Computed values

compound	space group	method	mean Bader charge on chlorine atoms [e]
monoclinic C$_{10}$H$_{6}$Cd$_{2}$Cl$_{4}$CuN$_{4}$O$_{4}$	#15	r2SCAN+rVV10	-0.67